First-principles data

mBJ predicts that MgSO4 (I-4) (+0.5% uniaxial strain along [001]) has a theoretical smallest direct gap of 10.29 eV.

r2SCAN predicts that norsethite barium magnesium carbonate (R-3c) has a static dielectric constant of 10.4.

r2SCAN gives AuCrSe4 (P2/m) (at 600 K) a frequency below which heat is carried (50%) of 52 cm-1 and a frequency below which heat is carried (90%) of 97 cm-1.

r2SCAN predicts that Ag1 Hf1 In1 (Pmmn) has a plasma frequency of 4.18 eV, a rms Fermi velocity of 4.76 ×10⁵ m/s, a resistivity times mean free path of 14.4 ×10⁻¹⁶ Ω m², a lowest plasma frequency of 3.54 eV, a highest plasma frequency of 4.50 eV and a resistivity times mean free path along best axis of 12.2 ×10⁻¹⁶ Ω m².

r2SCAN gives Sc5Pt6Al (Immm) a plasma frequency of 5.50 eV, a rms Fermi velocity of 6.42 ×10⁵ m/s, a resistivity times mean free path of 11.0 ×10⁻¹⁶ Ω m², a lowest plasma frequency of 4.95 eV, a highest plasma frequency of 6.43 eV and a resistivity times mean free path along best axis of 8.36 ×10⁻¹⁶ Ω m².

r2SCAN predicts that F6 K1 Rb2 Sc1 (I4/m) has an energy above hull of 0.0 meV/atom, a cohesive energy of 4.73 eV/atom and a density of 3.38 g/cm³.

r2SCAN with HSE06 band edges gives an O atom occupying a P lattice site (O_{P}) in Ge1 Mg2 P4 Sn1 (I-4) a unpaired electrons (charge +1) of 0.00, a unpaired electrons (charge 0) of 1 and a unpaired electrons (charge -1) of 0.00.

HSE06 gives a Li atom occupying a Be lattice site (Li_{Be}) in Be2 N3 P1 (Cmc21) (remark: further charges may be stable) a transition level above valence band (0/-1) of 0.95 eV and a transition level below conduction band (0/-1) of 5.38 eV.

r2SCAN+rVV10 gives Bi2 In3 Mg4 (P-1) an interband ε2 (0.5 eV) of 137, an interband ε2 (0.75 eV) of 100, an interband ε2 (1 eV) of 73, an interband ε2 (1.25 eV) of 61, an interband ε2 (1.5 eV) of 42 and an interband ε2 (2 eV) of 23.

r2SCAN+U predicts that Co1 Mg14 Mn1 O16 (Pmmm) has a mean Bader charge (Mg) of 1.74 e, a mean Bader charge (Co) of 1.31 e, a mean Bader charge (Mn) of 1.47 e and a mean Bader charge (O) of -1.70 e.

r2SCAN+rVV10 predicts that C1 Te2 Y3 (Immm) has a nearest neighbours (Y–C) of 2.51 Å and a nearest neighbours (Y–Te) of 3.01 Å.

r2SCAN with HSE06 band edges gives Sn on In's site in CuMg2InS4 (I-42m) (in the growth that favours it most) a formation energy with Fermi level at valence band top (charge +1) of -0.76 eV, a formation energy with Fermi level at valence band top (charge 0) of 0.89 eV and a formation energy with Fermi level at valence band top (charge -1) of 2.94 eV.

r2SCAN gives Fe1 H6 U1 (C2/m) a magnetisation of 0.40 T.

r2SCAN+rVV10 with HSE06 band edges gives the Cr2AlC(0001)/Sr2Si(001) interface (remark: this method failed a lab check: a barrier's change between two metals on one substrate) an electron barrier of 0.390 eV and a hole barrier of 0.402 eV.

r2SCAN gives Ba1 Ca1 F10 Sc2 (I4/mmm) a highest phonon frequency of 601 cm-1, a highest longitudinal phonon frequency at gamma of 601 cm-1, a mean phonon frequency of 274 cm-1, a Debye temperature of the mean phonon frequency of 526 K, a widest phonon gap of 0 cm-1 and a zero point energy of 51.0 meV/atom.

r2SCAN with HSE06 band edges gives a native F interstitial (F_{i}) in Ag1 F4 Na1 Zn1 (Imma) (remark: Its formation energy is below zero at every Fermi level, so either the crystal takes up this defect in bulk, or a competing phase that would limit it isn't listed) a zero phonon line (electron capture at charge 0) of 1.16 eV, a relaxation energy (electron capture at charge 0) of 0.99 eV, a mean phonon energy (electron capture at charge 0) of 46 meV, a lower bound on the Huang Rhys factor (electron capture at charge 0) of 21.4 and a classical barrier to nonradiative capture (electron capture at charge 0) of 0.01 eV.